First-principles data

Compound, Space group, Functional, E_form [eV per atom]
Sc₃TeS₂, P-3m1, r2SCAN+D3(BJ), -1.66
BaMg₂Sb₂, I4/mmm, r2SCAN+rVV10, -0.92